Calculated properties

Compound & Space group & Theory & Result \\
\hline
intermetallic La2MgPd & P4/mmm & DFT-r2SCAN & distance to the convex hull 74 meV per atom; atomization energy per atom 3.85 eV atom⁻¹; Fermi-level density of states 0.81 per eV per atom; Sommerfeld parameter γ from the bare DOS at E_F 7.68 mJ/(mol K²); volumetric mass density 6.02 g/cm3 \\
intermetallic VW5Ir6 & Immm & DFT-r2SCAN & distance to the convex hull 14 meV per atom; atomization energy per atom 7.61 eV atom⁻¹; Fermi-level density of states 0.51 per eV per atom; Sommerfeld parameter γ from the bare DOS at E_F 14.4 mJ/(mol K²); volumetric mass density 20 g/cm3; ΔE_f with SOC -0.330 eV atom⁻¹ \\